DFT results

## Ni2Sn3 [P-3m1]
DFT-r2SCAN results
unit cell volume: 94.46 Å³
number of formula units Z: 1

## HgCdS2 [Cm]
r2SCAN+D3(BJ)+SOC results
volume of the unit cell: 402.5 Å³
number of formula units Z: 4
volume per atom: 25.16 Å³

## tetragonal hafnium oxide
DFT-PBE results
cell volume (6 atoms): 68.08 Å³
volume per atom: 11.35 Å³

## AgHg2I [R3m]
r2SCAN+rVV10 results
unit cell volume (hexagonal axes, 12 atoms): 409.7 Å³
volume per atom: 34.14 Å³

## La3FeSn [P4mm]
PET-OMat-S (machine-learned potential) results
unit-cell volume (5 atoms): 146.3 Å³

## Mg2Zn6S5Se3 [P3m1]
DFT-r2SCAN results
volume of the unit cell: 343.7 Å³
number of formula units Z: 1

## P8Se11S [P1]
rev-vdW-DF2 results
cell volume: 481.1 Å³
number of formula units Z: 1

## V2O [P-3m1]
DFT-r2SCAN results
unit cell volume: 31.17 Å³
number of formula units Z: 1

## InZn2Sn [Fm-3m]
DFT-PBEsol results
unit cell volume (Z = 4): 329.8 Å³

## W5B21 [P63/m]
r2SCAN+D4 results
unit cell volume: 438.9 Å³
number of formula units Z: 2

## aluminum niobate [I-4m2]
DFT-PBEsol results
volume of the unit cell (Z = 2): 136.9 Å³

## La5AgS8 [F-43m]
DFT-r2SCAN results
unit cell volume: 1701 Å³
number of formula units Z: 4
volume per atom: 30.38 Å³

## PdAgNiSn2 [P3m1]
optB86b-vdW results
volume of the unit cell (5 atoms): 92.29 Å³

## CoPt2Ni3 [Cm]
DFT-PBEsol results
volume of the conventional unit cell: 146.4 Å³
number of atoms in the cell: 12

## Mg5ZnTeS2Se3 [P1]
DFT-PBEsol results
volume of the conventional unit cell (Z = 1): 302.5 Å³

## Ag3MoO3F3 [R3]
DFT-r2SCAN results
volume of the conventional unit cell (hexagonal axes, Z = 3): 416.4 Å³
volume per atom: 13.88 Å³

## Hf3TiFe8 [R3m]
PET-OMat-S (machine-learned potential) results
unit cell volume (hexagonal axes): 493.3 Å³
number of formula units Z: 3
volume per atom: 13.70 Å³

## TaNbS5 [I4mm]
DFT-r2SCAN results
unit cell volume (14 atoms): 477.3 Å³
volume per atom: 34.09 Å³

## Sr2PbSnO [P4/mmm]
DFT (LDA) results
unit cell volume: 123.9 Å³
number of atoms in the cell: 5
volume per atom: 24.79 Å³

## alpha-tin [Fd-3m]
PET-MAD-S 1.6 (machine-learned potential) results
unit-cell volume: 285.0 Å³
number of atoms in the cell: 8
volume per atom: 35.62 Å³

## K6YBi3 [Imm2]
r2SCAN+rVV10 results
cell volume V (20 atoms): 806.6 Å³

## InBi2Se4 [R-3m]
LDA+SOC results
unit cell volume (hexagonal axes): 543.0 Å³
number of atoms in the cell: 21

## HfRu2PtIn2 [P4/mmm]
DFT-r2SCAN results
volume of the unit cell: 101.5 Å³
number of atoms in the cell: 6
volume per atom: 16.92 Å³

## TaPtS2Se2 [Cm]
r2SCAN+D3(BJ) results
unit cell volume: 248.5 Å³
number of atoms in the cell: 12